DFT results

AlSrBa (I4mm) by DFT (r2SCAN) -> reflectance at 450 nm 41 %, reflectance at 550 nm 52 %, reflectance at 633 nm 57 %, reflectance at 650 nm 57 %
Y$_{3}$LaSe$_{4}$ (Pm-3m) by r2SCAN+rVV10 -> reflectance at 450 nm 18 %, reflectance at 550 nm 44 %, reflectance at 633 nm 68 %, reflectance at 650 nm 70 %
Sn$_{2}$In$_{2}$Ag$_{7}$Mg (I4/mmm) by DFT (r2SCAN) -> reflectance at 450 nm 78 %, reflectance at 550 nm 77 %, reflectance at 633 nm 81 %, reflectance at 650 nm 81 %
IrNb$_{2}$Ti$_{3}$ (Cmmm) by DFT (r2SCAN) -> reflectance at 450 nm 59 %, reflectance at 550 nm 60 %, reflectance at 633 nm 59 %, reflectance at 650 nm 59 %
SnCa$_{3}$ (P6$_{3}$/mmc) by DFT (r2SCAN) -> reflectance at 450 nm 47 %, reflectance at 550 nm 58 %, reflectance at 633 nm 49 %, reflectance at 650 nm 48 %
SrAu3Sb (Cmcm) by r2SCAN+rVV10 -> reflectance at 450 nm 52 %, reflectance at 550 nm 52 %, reflectance at 633 nm 62 %, reflectance at 650 nm 62 %
Al$_{5}$PdNi$_{4}$ (P4/mmm) by DFT (r2SCAN) -> reflectance at 450 nm 46 %, reflectance at 550 nm 32 %, reflectance at 633 nm 34 %, reflectance at 650 nm 38 %
AlZn$_{6}$CuBa$_{2}$ (R-3m) by DFT (r2SCAN) -> reflectance at 450 nm 60 %, reflectance at 550 nm 63 %, reflectance at 633 nm 62 %, reflectance at 650 nm 62 %
CsCl-type IrZr by DFT (r2SCAN) -> reflectance at 450 nm 38 %, reflectance at 550 nm 29 %, reflectance at 633 nm 54 %, reflectance at 650 nm 60 %
AlCa$_{2}$Si$_{3}$ (Imm2) by DFT (r2SCAN) -> reflectance at 450 nm 39 %, reflectance at 550 nm 39 %, reflectance at 633 nm 45 %, reflectance at 650 nm 46 %
Ga$_{5}$PtPdCa (Imm2) by DFT (r2SCAN) -> reflectance at 450 nm 60 %, reflectance at 550 nm 65 %, reflectance at 633 nm 68 %, reflectance at 650 nm 68 %
Pd3AuAl4 (R3) by DFT (r2SCAN) -> reflectance at 450 nm 54 %, reflectance at 550 nm 46 %, reflectance at 633 nm 49 %, reflectance at 650 nm 50 %
Zn$_{4}$PtIrSi$_{2}$ (P-6m2) by DFT (r2SCAN) -> reflectance at 450 nm 45 %, reflectance at 550 nm 44 %, reflectance at 633 nm 44 %, reflectance at 650 nm 44 %
CoMgLa$_{2}$Sb (P4/mmm) by r2SCAN+rVV10 -> reflectance at 450 nm 51 %, reflectance at 550 nm 45 %, reflectance at 633 nm 40 %, reflectance at 650 nm 39 %
SrMg2Ga4 (Immm) by DFT (r2SCAN) -> reflectance at 450 nm 53 %, reflectance at 550 nm 52 %, reflectance at 633 nm 50 %, reflectance at 650 nm 49 %
Pt$_{5}$Y$_{3}$ (Cmcm) by DFT (r2SCAN) -> reflectance at 450 nm 51 %, reflectance at 550 nm 56 %, reflectance at 633 nm 57 %, reflectance at 650 nm 57 %
ZrTi5Ru4 (P4/mmm) by DFT (r2SCAN) -> reflectance at 450 nm 61 %, reflectance at 550 nm 58 %, reflectance at 633 nm 58 %, reflectance at 650 nm 57 %
AlCrFe$_{2}$ (Fm-3m) by DFT (r2SCAN) -> reflectance at 450 nm 58 %, reflectance at 550 nm 54 %, reflectance at 633 nm 58 %, reflectance at 650 nm 58 %
Ti3Al (P63/mmc) by DFT (r2SCAN) -> reflectance at 450 nm 58 %, reflectance at 550 nm 56 %, reflectance at 633 nm 55 %, reflectance at 650 nm 54 %
Nb$_{4}$TaC$_{4}$ (I4/m) by DFT (r2SCAN) -> reflectance at 450 nm 54 %, reflectance at 550 nm 52 %, reflectance at 633 nm 57 %, reflectance at 650 nm 57 %
Zr3Co2Zn3 (P-62m) by DFT (r2SCAN) -> reflectance at 450 nm 54 %, reflectance at 550 nm 58 %, reflectance at 633 nm 57 %, reflectance at 650 nm 57 %
CuIrRhTa (F-43m) by DFT (r2SCAN) -> reflectance at 450 nm 55 %, reflectance at 550 nm 48 %, reflectance at 633 nm 49 %, reflectance at 650 nm 48 %
Sn$_{2}$Ag$_{5}$Mg$_{2}$ (Amm2) by DFT (r2SCAN) -> reflectance at 450 nm 72 %, reflectance at 550 nm 70 %, reflectance at 633 nm 71 %, reflectance at 650 nm 72 %
Zn$_{2}$AuAgCu (Cmcm) by DFT (r2SCAN) -> reflectance at 450 nm 60 %, reflectance at 550 nm 67 %, reflectance at 633 nm 81 %, reflectance at 650 nm 83 %
CuPt$_{12}$Mg$_{3}$ (P4/mmm) by DFT (r2SCAN) -> reflectance at 450 nm 63 %, reflectance at 550 nm 66 %, reflectance at 633 nm 69 %, reflectance at 650 nm 70 %
Au$_{2}$Ag (I4$_{1}$/amd) by DFT (r2SCAN) -> reflectance at 450 nm 38 %, reflectance at 550 nm 82 %, reflectance at 633 nm 93 %, reflectance at 650 nm 93 %
VAsP (C2/m) by DFT (r2SCAN) -> reflectance at 450 nm 51 %, reflectance at 550 nm 51 %, reflectance at 633 nm 48 %, reflectance at 650 nm 48 %
Sn$_{4}$Ir$_{2}$Rh (R-3m) by DFT (r2SCAN) -> reflectance at 450 nm 44 %, reflectance at 550 nm 45 %, reflectance at 633 nm 51 %, reflectance at 650 nm 51 %
Rh$_{8}$MgCa$_{3}$ (R3m) by DFT (r2SCAN) -> reflectance at 450 nm 63 %, reflectance at 550 nm 67 %, reflectance at 633 nm 75 %, reflectance at 650 nm 76 %
Mg3Ag6Ga2 (C2/m) by DFT (r2SCAN) -> reflectance at 450 nm 74 %, reflectance at 550 nm 72 %, reflectance at 633 nm 72 %, reflectance at 650 nm 73 %
Bi$_{3}$TeS$_{2}$ (P-3m1) by r2SCAN+rVV10 -> reflectance at 450 nm 60 %, reflectance at 550 nm 49 %, reflectance at 633 nm 48 %, reflectance at 650 nm 48 %
SnIn$_{2}$Pd$_{4}$La (R-3m) by DFT (r2SCAN) -> reflectance at 450 nm 40 %, reflectance at 550 nm 48 %, reflectance at 633 nm 61 %, reflectance at 650 nm 65 %